DFT results

compound & space group & system & theory & remark & result \\
\hline
Zr$_{4}$MoPt & F$\bar{4}$3m & - & r2SCAN & - & elastic constant (C11) 192 GPa; elastic constant (C12) 103 GPa; elastic constant (C44) 34.9 GPa \\
monoclinic Tl2CeGeSe4 & P2/m & - & r2SCAN+rVV10 & - & hole mass (at 6° from [101]) 0.41 m_e; hole mass (along b) 0.44 m_e; hole mass (along [10−1]) 3.4 m_e \\
F$\bar{4}$3m NiMnSb(111)/Fm$\bar{3}$m SrF$_{2}$(111) stack & - & - & r2SCAN+rVV10 with HSE06 band edges & this method failed a lab check: a barrier's change between two metals on one substrate & electron barrier 2.51 eV; hole barrier 6.57 eV \\
C$_{10}$H$_{32}$CuN$_{2}$O$_{14}$P$_{4}$ & P$\bar{1}$ & - & r2SCAN+rVV10 & - & electrons per atom (filled shells, N 2p) 3.9; band centre from the valence band top (filled shells, N 2p) -7.42 eV; electrons per atom (filled shells, H 1s) 0.6; band centre from the valence band top (filled shells, H 1s) -5.31 eV; electrons per atom (filled shells, Cu 3d) 9.2; band centre from the valence band top (filled shells, Cu 3d) -1.50 eV \\
SrCa$_{3}$Sn$_{4}$O$_{12}$ & Pm & - & r2SCAN & - & elastic constant (C46) 0.6 GPa \\
Mg$_{2}$Ni$_{3}$Al & P6$_{3}$/mmc & - & r2SCAN & - & states at the Fermi level 0.44 per eV per atom \\
molybdenum oxytrichloride & P2$_{1}$/c & - & r2SCAN+U+rVV10 & - & rms displacement at 298 K (Mo, a) 0.148 Å; rms displacement at 298 K (Mo, b) 0.139 Å; rms displacement at 298 K (Mo, c) 0.125 Å; rms displacement at 298 K (O, a) 0.177 Å; rms displacement at 298 K (O, b) 0.181 Å; rms displacement at 298 K (O, c) 0.188 Å \\
WTiS$_{3}$Te & P3m1 & - & r2SCAN & - & magnetic moment 0.01 μB/atom \\
Rb$_{3}$TlF$_{4}$ & Pm$\bar{3}$m & - & r2SCAN & - & electronic permittivity by r2SCAN 2.49 \\
SrMgSnSe4 & Fdd2 & - & r2SCAN+rVV10 shifted to the HSE06 gap & - & refractive index at 589 nm (along a) 2.52; refractive index at 589 nm (along b) 2.50; refractive index at 589 nm (along c) 2.75 \\
Rb$_{2}$AcReN$_{4}$ & Pmn2$_{1}$ & - & r2SCAN & - & electron density of states mass 1.4 m_e; effective density of conduction states at 300 K 4.3e+19 per cm³; distance to the next conduction band 0.36 eV; hole mass 2.8 m_e; hole density of states mass 2.5 m_e; effective density of valence states at 300 K 9.8e+19 per cm³ \\
IrSF & P3m1 & - & r2SCAN with spin–orbit coupling & The undoped crystal's own electrons and holes change the coefficient by 10 μV/K or more up to 10¹⁸ per cm³ at 900 K, and the second set's often at heavier doping and lower temperature too. Those values hang on the gap, and on giving electrons and holes the same relaxation time. r2SCAN usually makes a gap too narrow. HSE06 gives these bands a gap of 1.90 eV & undoped conductivity over relaxation time (600 K) 0.00014 ×10¹⁸ per Ω m s; undoped conductivity over relaxation time (900 K) 0.011 ×10¹⁸ per Ω m s \\
MgBi$_{2}$Te$_{4}$ & R$\bar{3}$m & - & r2SCAN+D3(BJ) & - & lattice constant a 4.343 Å; lattice constant c 41.69 Å \\
Zn5SSe2Te2 & I-4m2 & - & HSE06 & - & lattice constant a 4.134 Å; lattice constant c 28.90 Å; density 5.193 g/cm³; mean distance to the nearest neighbour 2.503 Å; shortest distance between two atoms 2.407 Å \\
SrSi7N10 & Pc & Tb on Sr's site & r2SCAN with HSE06 band edges & - & zero phonon line (hole capture at charge 0) 4.01 eV; relaxation energy (hole capture at charge 0) 1.08 eV; mean phonon energy (hole capture at charge 0) 62 meV; classical barrier to nonradiative capture (hole capture at charge 0) 2.00 eV; emission peak if radiative (hole capture at charge 0) 2.94 eV; emission width at 300 K (hole capture at charge 0) 0.67 eV \\
Ba$_{2}$ZnSi$_{2}$O$_{7}$ & C2/c & zinc monovacancy & r2SCAN with HSE06 band edges & - & zero phonon line (electron capture at charge -1) 3.57 eV; relaxation energy (electron capture at charge -1) 1.25 eV; mean phonon energy (electron capture at charge -1) 74 meV; lower bound on the Huang Rhys factor (electron capture at charge -1) 16.9; classical barrier to nonradiative capture (electron capture at charge -1) 1.08 eV; emission peak if radiative (electron capture at charge -1) 2.33 eV \\
Ag$_{2}$CdGeS$_{4}$ & Pna2$_{1}$ & (1 1 0) facet, top layer CdGeS$_{2}$, then AgCdS & r2SCAN & - & surface energy 0.46 J/m2 \\
SrSn2 & C2/m & - & r2SCAN & - & volume 33.2 Å³/atom \\
amorphous Hf2Si2O5N2 & - & Al on Si's site, mean over sites, Fermi level at the valence band's top, against fcc Al and Si & r2SCAN & the same calculation in HSE06 failed its lab check in oxides; a learned potential made the glass & formation energy (charge 0) 1.25 eV; formation energy (charge -1) 1.70 eV \\
CuIn$_{5}$S$_{8}$ & F$\bar{4}$3m & (1 0 0) facet, top layer a half-occupied layer of Cu, then 2 S, from the bulk band edges & r2SCAN & - & surface electron affinity 5.17 eV \\
AgMnO4 & P21/c & (010) surface, 12.5 Å film & r2SCAN+rVV10 & - & surface ionization energy 6.57 eV \\
RhAsP & P21 & - & r2SCAN & - & electrons per atom (filled shells, P 3p) 3.4; band centre from the valence band top (filled shells, P 3p) -3.88 eV \\
BaMgCoF$_{6}$ & C2/c & - & HSE06 & - & electronic permittivity 2.07; refractive index 1.44; birefringence 0.001; reflectance below the gap 0.032; electronic polarisability 8.63 Å³ per formula unit \\
beta-Y2NCl3 & C2/m & - & PBEsol & - & formation energy -2.24 eV/atom \\